{"formula": "tetragonal Mg₄RhZn₃", "sg": "P4/mmm, no. 123", "xc": "DFT (r2SCAN)", "E_form [eV per atom]": -0.2}
{"formula": "tetragonal UPS", "sg": "P4/nmm, no. 129", "xc": "DFT (r2SCAN)", "E_form [eV per atom]": -1.5}